Calculated properties

Formula & Symmetry & Method & Mean atomic volume [Å3/atom] \\
\hline
Cs2NaAmI6 & #225 & r2SCAN+rVV10 & 45.6 \\